Q: What does r²SCAN+rVV10 give for Tl4Ru2OCl10 (#139)?
A: The magnetic moment is 0.00 μB per formula unit.

Task: estimate the DFT-r2SCAN result for Y3Ru (Pnma).
Answer: magnetic moment per formula unit 0.00 μB